Simulation summary

At the r2SCAN+rVV10 level, Hg3UF6 (space group P-31m) shows a Vzz at the F nucleus of 3.98 ×10²¹ V/m² and a F quadrupolar asymmetry parameter ηQ of 0.35.
At the r2SCAN+rVV10 with dielectric-dependent hybrid r2SCAN band edges level, I-42d CuInSe2(110) grown on F-43m AlAs(110) shows a VBM of CuInSe2 relative to AlAs of 0.33 eV.
At the r2SCAN+rVV10 level, Y2ReC2 (space group Pnma) shows a density of 7.82 g/cm³, an E_hull (compound itself excluded from the hull) of -49 meV per atom, an atomisation energy per atom of 6.98 eV/atom and a DOS(EF) of 0.38 per eV per atom.
According to r2SCAN, Sr24Ta8O43 (space group P1) has an average Bader volume of Sr of 17.4 Å3, an average Bader volume of Ta of 11.5 Å3 and an average Bader volume of O of 15.9 Å3.
At the r2SCAN level, Sr3Ni2Sn3 (space group C2/m) shows an optical dielectric constant (real part, 633 nm) of -5.1 and an optical dielectric constant (imaginary part, 633 nm) of 11.
According to r2SCAN+U shifted to the HSE06 gap, Mg14NiMnO16 (space group Pmmm) has a photon energy at which the direct absorption coefficient reaches 1 μm⁻¹ of 4.07 eV, a computed excess of the optical onset over the energy gap of 0.06 eV, a photon energy at which the direct absorption coefficient reaches 10 μm⁻¹ of 4.29 eV, an absorption coefficient at 589 nm from direct transitions of 0.00 per μm and an ideal solar cell efficiency for a 0.5 μm thick absorber with direct absorption only of 0.0 %.
At the r2SCAN+rVV10 level, LiTl3S2 (space group C2/m) shows a Vzz at the Li nucleus of -0.034 ×10²¹ V/m², a Li quadrupolar asymmetry parameter ηQ of 0.14, a magnitude of CQ(Li) of 0.033 MHz and a position of the highest-frequency peak in the lithium NQR spectrum of 0.017 MHz.
According to r2SCAN, Mg4Rh2GaSi (space group P-6m2) has a plasma energy of 5.29 eV, a r.m.s. Fermi speed of 6.66 ×10⁵ m/s, a ρ0λ product of 13.3 ×10⁻¹⁶ Ω m², a minimum plasma frequency of 2.22 eV, a Drude plasma energy (maximum over directions) of 6.28 eV and a ρ × λ (best axis) of 9.92 ×10⁻¹⁶ Ω m².
According to LDA, a 2D slab of InGaSSe (+1.5% biaxial strain in its plane) has a CBM depth below vacuum of 4.08 eV.
According to r2SCAN, Sr2AgAuPSb (space group Cm) has a volume per atom of 26.0 Å³/atom.
At the r2SCAN level, TiNbAlC (space group P-3m1) shows an optical dielectric constant (real part, 633 nm) of 2.8 and an optical dielectric constant (imaginary part, 633 nm) of 17.
At the r2SCAN level, Ca3Pd2In9 (space group Immm) shows a R at λ = 450 nm of 60 %, a R at λ = 550 nm of 60 %, a R at λ = 633 nm of 62 % and a R at λ = 650 nm of 63 %.
According to r2SCAN+rVV10, Cs5TaO4Cl2 (space group Amm2) has a 3p-projected electron count per Cl site in the occupied bands of 5.8 and an occupied Cl 3p band center relative to the valence band maximum of -1.13 eV.
According to r2SCAN+U, Cr2MoF8 (space group C2/m) has a site-projected magnetic moment of Cr of 2.76 μ_B and a site-projected magnetic moment of Mo of -1.73 μ_B.
According to r2SCAN, Ga2(HPO3)3·4H2O (space group P21) has a closest H–O contact distance of 0.98 Å, a closest H–P contact distance of 1.39 Å, a closest P–O contact distance of 1.52 Å and a closest Ga–O contact distance of 1.92 Å.
At the r2SCAN level, CrPd6Bi (space group P4/mmm) shows a 6p-projected electron count per Bi site in the occupied bands of 2.9 and a bismuth 6p band centre (filled states only, Fermi level at zero) of -4.60 eV.
According to r2SCAN+rVV10, the P63/mmc Ta2GaC(0001)/Pmc21 AlGaN2(100) [wurtzite (11-20)] interface has a minimum distance across the interface d_min of 2.15 Å and an interfacial dipole shift of 1.07 eV.
At the r2SCAN level, Sc5TiCu4 (space group P4/mmm) (remark: metallic, and in good metals electrons carry most of the heat) shows a bulk/shear modulus ratio of 2.11, a compressional wave velocity of 5.38 km/s, a shear-wave speed cs of 2.90 km/s, an average elastic wave velocity vm of 3.24 km/s, a Debye temperature (ΘD) of 369 K and a κL,min of 0.91 W m-1 K-1.
According to r2SCAN+rVV10, glassy Te-Se-Ge (43 at.% Se and 5 at.% Ge, balance Te) (remark: a learned potential made the glass; this method failed its lab check; its conductivities tend to be low) has an AF thermal conductivity at 600 K of 0.132 W m-1 K-1.
At the PBEsol level, Y4CON2 (space group R-3m) (remark: the magnetic order is undecided) shows a maximum local magnetic moment of 0.29 μ_B, a magnetic polarization J of 0.02 T, an abs(P(EF)) of 26 % and an E(lowest non-FM order) − E(FM) of 0.0 meV per magnetic atom.
At the r2SCAN+U level, Ag5Cu3(PO4)4 (space group C2/c) shows a formation energy relative to the convex hull of 19 meV per atom and a density of 5.36 g/cm³.
At the LDA level, K4AuCl3 (space group Pm-3m) shows a computed band gap of 3.73 eV.
According to r2SCAN+rVV10, K2PdCl4 (space group P4/mmm) (at 300 K) has a lattice thermal conductivity along the a axis within a single 100 nm grain of 0.83 W m-1 K-1, a phonon thermal conductivity in the b direction inside one 100 nm grain of 0.83 W m-1 K-1 and a lattice thermal conductivity along the c axis within a single 100 nm grain of 0.72 W m-1 K-1.
At the rVV10 level, perovskite SrFeO3 (-3% biaxial strain in the (110) plane) shows a density of states within about 0.2 eV of the Fermi energy of 0.243 states/eV per atom, a spin polarization P close to the Fermi level of -33.65 %, a largest atomic spin magnetic moment of 2.768 μ_B, a strain energy of 23.72 meV per atom and an average in-plane stress (tensile positive) of -11.04 GPa. When unstrained SrFeO3 (cubic perovskite, Pm-3m) is measured, the ordered moment is 2.7 μB (for Fe, spiral order, near-stoichiometric oxygen).
According to r2SCAN, Mg3Hf2TiN6 (space group C2/m) has a conduction-band effective mass along b of 0.33 m0, an electron mass 3° off the c-axis of 0.43 m0 and a conduction-band effective mass 3° off the bc-plane normal of 1.4 m0.
According to r2SCAN, CuSeF (space group Pmn21) has an optical dielectric constant (real part, 633 nm) of -3.2 and an optical dielectric constant (imaginary part, 633 nm) of 11.
According to r2SCAN+SOC, electrons in AgAlGeO4 (space group I-4) has a maximum S²σ/τ at room temperature of 2.6 ×10¹⁰ W/(m K² s), a maximum S²σ/τ at 600 K of 7.3 ×10¹⁰ W/(m K² s) and a maximum S²σ/τ at 900 K of 13 ×10¹⁰ W/(m K² s).
At the rigid-ion Morse (force field) level, CaZn2O3 (space group Immm) shows a lowest zone-centre optic mode frequency (negative when imaginary) of -52.23 cm^-1.
According to r2SCAN+D3, Pb2O3 (space group P21/c) has a formation energy of -1.13 eV/atom. In the lab, it shows a formation enthalpy of -491.7 kJ/mol (298 K).
At the PBEsol level, Lu2ZnSb (space group Amm2) shows a formation energy of -0.64 eV/atom.
At the HSE06+SOC level, SrYAuTe3 (space group P21/m) shows an intrinsic thermopower at 600 K with a scattering rate proportional to the density of states of -158 uV/K and an intrinsic thermopower at 900 K with a scattering rate proportional to the density of states of -174 uV/K.
According to r2SCAN+U, CsTl2UCl6 (space group R3) has a site-projected magnetic moment of U of 2.72 μ_B.